Simulation summary

an optimally tuned hybrid (PBE-based) run on C4CuN3 (space group Cc, #9) finished: tuned SR EXX fraction = 26.5 %, spread of the Wannier function used for tuning = 1.83 Å²
an optimally tuned hybrid (PBE-based) run on Li2ThN2 (space group P-3m1) finished: tuned SR EXX fraction = 16.4 %, spread of the Wannier function used for tuning = 2.03 Å²